Computed values

Calculations on Sc$_3$Zr$_2$TiN$_6$ (C2/m, no. 12) with r2SCAN yield a principal EFG component V$_{zz}$ at the Zr site of -0.60 ×10²¹ V/m², an EFG asymmetry parameter η at the Zr site of 0.91, a modulus of the zirconium nuclear quadrupole coupling e²Qq/h of 2.57 MHz, a highest zero-field quadrupole resonance frequency of the Zr nuclei of 0.690 MHz, a principal EFG component V$_{zz}$ at the Ti site of -0.97 ×10²¹ V/m² and an EFG asymmetry parameter η at the Ti site of 0.49.
With r2SCAN+U+rVV10, we obtain for TlMnBr$_4$ (P-1, no. 2) a number of electrons in occupied 6s states per Tl atom of 1.9, an occupied Tl 6s band centre relative to the VBM of -3.58 eV, a number of electrons in occupied 6p states per Tl atom of 0.8, a number of electrons in occupied 3d states per Mn atom of 5.2, an occupied Mn 3d band centre relative to the VBM of -3.94 eV and a number of electrons in occupied 4p states per Br atom of 5.4.
With r2SCAN, we obtain for NaAc$_2$NbO$_6$ (P2$_1$/c, no. 14) an average Bader volume of Na of 7.4 Å³, an average Bader volume of Ac of 21.4 Å³, an average Bader volume of Nb of 8.7 Å³ and an average Bader volume of O of 14.4 Å³.
Calculations on SrScCoRuAg (P1) with r2SCAN yield a theoretical electronic band gap of 0.0 eV.